First-principles data

r2SCAN predicts that BaY3InSi2 (Pm, #6) has a conventional cell volume of 1979 Å³ and a number of atoms in the cell of 70. PET-MAD-S 1.6 (machine-learned potential) gives CsGaPH (P3m1, #156) a conventional cell volume of 91.40 Å³ and a number of formula units Z of 1. r2SCAN+rVV10 predicts that rock-salt ScSb (Fm-3m) has a conventional cell volume (Z = 4) of 201.2 Å³. HSE06+D3 gives BeZnPo2 (I-42d) a conventional cell volume (16 atoms) of 427.4 Å³. r2SCAN+U+rVV10 predicts that FeThCl6 (C2/c, #15) has a conventional cell volume of 896.3 Å³ and a number of formula units Z of 4. PET-OMat-S (machine-learned potential) gives YZn3Ni2 (Cmmm, #65) a conventional cell volume of 185.7 Å³ and a number of formula units Z of 2. r2SCAN+D4 gives NH4GaF3 (Fm-3m, #225) a conventional cell volume (Z = 8) of 673.9 Å³. r2SCAN predicts that orthorhombic Cu2ZnGeS4 has a conventional cell volume (Z = 2) of 296.4 Å³. PBEsol gives TaRuAs (F-43m, #216) a conventional cell volume of 206.3 Å³ and a number of atoms in the cell of 12. r2SCAN+rVV10 gives CsYCdBr6 (P312, #149) a conventional cell volume of 355.7 Å³ and a number of atoms in the cell of 9. r2SCAN predicts that SrScSb (I4/mmm, #139) has a conventional cell volume (Z = 4) of 364.2 Å³ and a volume per atom of 30.35 Å³. r2SCAN+rVV10 predicts that LiInSb4 (F222, #22) has a conventional cell volume of 743.0 Å³, a number of formula units Z of 4 and a volume per atom of 30.96 Å³.